Simulation summary

Bi3Cu2Sb3O14 [C2/m], 121Sb Mössbauer spectrum | r2SCAN meta-GGA | mean isomer shift against InSb: 8.05 mm/s
Cs6Sb3Tl [P21/m], 121Sb Mössbauer spectrum | r²SCAN+rVV10 | mean isomer shift against InSb: 0.34 mm/s
LaRh3Sb2 [C2/m], 121Sb Mössbauer spectrum | r2SCAN meta-GGA | mean isomer shift against InSb: 2.11 mm/s
Rh2Sb2Sr [P4/nmm], 121Sb Mössbauer spectrum | r2SCAN meta-GGA | mean isomer shift against InSb: 1.53 mm/s